{"compound": "hexagonal Ca2RuGa3", "space_group": "P63/mmc", "system": "99Ru Mössbauer parameters", "method": "r2SCAN meta-GGA", "Ru IS vs. Ru metal [mm/s]": -0.35, "Ru quadrupole coupling constant [mm/s]": -0.36, "EFG tensor eigenvalue Vzz for Ru [×10²¹ V/m²]": -4.67, "EFG asymmetry parameter η at the Ru site": 0.00}
{"compound": "hexagonal La3RuGa3Ge2", "space_group": "P-62m", "system": "99Ru Mössbauer parameters", "method": "r2SCAN meta-GGA", "Ru IS vs. Ru metal [mm/s]": -0.31, "Ru quadrupole coupling constant [mm/s]": -0.23, "EFG tensor eigenvalue Vzz for Ru [×10²¹ V/m²]": -2.93, "EFG asymmetry parameter η at the Ru site": 0.00}
{"compound": "hexagonal La6RuSn2", "space_group": "P-62m", "system": "99Ru Mössbauer parameters", "method": "r2SCAN meta-GGA", "Ru IS vs. Ru metal [mm/s]": 0.09}
{"compound": "tetragonal Ru2ZnGa2", "space_group": "P4/mbm", "system": "99Ru Mössbauer parameters", "method": "r2SCAN meta-GGA", "Ru IS vs. Ru metal [mm/s]": -0.62, "Ru quadrupole coupling constant [mm/s]": 0.15, "EFG tensor eigenvalue Vzz for Ru [×10²¹ V/m²]": 1.93, "EFG asymmetry parameter η at the Ru site": 0.05}
{"compound": "tetragonal Nb5MoRu2", "space_group": "I4/mmm", "system": "99Ru Mössbauer parameters", "method": "r2SCAN meta-GGA", "Ru IS vs. Ru metal [mm/s]": 0.06, "Ru quadrupole coupling constant [mm/s]": 0.60, "EFG tensor eigenvalue Vzz for Ru [×10²¹ V/m²]": 7.70, "EFG asymmetry parameter η at the Ru site": 0.36}
{"compound": "orthorhombic Y4RuTe3", "space_group": "Cmmm", "system": "99Ru Mössbauer parameters", "method": "r²SCAN+rVV10", "Ru IS vs. Ru metal [mm/s]": 0.39, "Ru quadrupole coupling constant [mm/s]": 1.52, "EFG tensor eigenvalue Vzz for Ru [×10²¹ V/m²]": 19.6, "EFG asymmetry parameter η at the Ru site": 0.29}
{"compound": "Cr2RuN", "space_group": "R3m", "system": "99Ru Mössbauer spectrum", "method": "r2SCAN meta-GGA", "Ru IS vs. Ru metal [mm/s]": 0.02, "Ru quadrupole coupling constant [mm/s]": -0.24, "EFG tensor eigenvalue Vzz for Ru [×10²¹ V/m²]": -3.06, "EFG asymmetry parameter η at the Ru site": 0.71}
{"compound": "trigonal SrCaRu2O8", "space_group": "P-3m1", "system": "99Ru Mössbauer parameters", "method": "r2SCAN meta-GGA", "Ru IS vs. Ru metal [mm/s]": 0.46, "Ru quadrupole coupling constant [mm/s]": 0.26, "EFG tensor eigenvalue Vzz for Ru [×10²¹ V/m²]": 3.42, "EFG asymmetry parameter η at the Ru site": 0.03}
{"compound": "Sc5RuAu4", "space_group": "P4/mmm", "system": "99Ru Mössbauer spectrum", "method": "r2SCAN meta-GGA", "Ru IS vs. Ru metal [mm/s]": -0.11, "Ru quadrupole coupling constant [mm/s]": 0.39, "EFG tensor eigenvalue Vzz for Ru [×10²¹ V/m²]": 5.01, "EFG asymmetry parameter η at the Ru site": 0.00}
{"compound": "La3Ru4Ge4", "space_group": "I-43m", "system": "99Ru Mössbauer spectrum", "method": "r2SCAN meta-GGA", "Ru IS vs. Ru metal [mm/s]": -0.35, "Ru quadrupole coupling constant [mm/s]": -0.16, "EFG tensor eigenvalue Vzz for Ru [×10²¹ V/m²]": -2.04, "EFG asymmetry parameter η at the Ru site": 0.00}
{"compound": "tetragonal Y2RuIr3Ge4", "space_group": "P-4m2", "system": "99Ru Mössbauer parameters", "method": "r2SCAN meta-GGA", "Ru IS vs. Ru metal [mm/s]": -0.47, "Ru quadrupole coupling constant [mm/s]": 0.39, "EFG tensor eigenvalue Vzz for Ru [×10²¹ V/m²]": 5.03, "EFG asymmetry parameter η at the Ru site": 0.00}
{"compound": "orthorhombic RuOCl2", "space_group": "Immm", "system": "99Ru Mössbauer parameters", "method": "r²SCAN+rVV10", "Ru IS vs. Ru metal [mm/s]": -0.30, "Ru quadrupole coupling constant [mm/s]": -0.70, "EFG tensor eigenvalue Vzz for Ru [×10²¹ V/m²]": -9.00, "EFG asymmetry parameter η at the Ru site": 0.18}
{"compound": "AgRu3O12", "space_group": "R3c", "system": "99Ru Mössbauer spectrum", "method": "r2SCAN meta-GGA", "Ru IS vs. Ru metal [mm/s]": 0.91, "Ru quadrupole coupling constant [mm/s]": 0.46, "EFG tensor eigenvalue Vzz for Ru [×10²¹ V/m²]": 5.98, "EFG asymmetry parameter η at the Ru site": 0.83}
{"compound": "tetragonal RuIr2Ga4", "space_group": "I4/mmm", "system": "99Ru Mössbauer parameters", "method": "r2SCAN meta-GGA", "Ru IS vs. Ru metal [mm/s]": -0.62, "Ru quadrupole coupling constant [mm/s]": -0.28, "EFG tensor eigenvalue Vzz for Ru [×10²¹ V/m²]": -3.62, "EFG asymmetry parameter η at the Ru site": 0.00}
{"compound": "cubic TaRuAs", "space_group": "F-43m", "system": "99Ru Mössbauer parameters", "method": "r2SCAN meta-GGA", "Ru IS vs. Ru metal [mm/s]": -0.19, "Ru quadrupole coupling constant [mm/s]": 0.00}
{"compound": "cubic YZrRu2", "space_group": "Fm-3m", "system": "99Ru Mössbauer parameters", "method": "r2SCAN meta-GGA", "Ru IS vs. Ru metal [mm/s]": -0.12, "Ru quadrupole coupling constant [mm/s]": 0.00}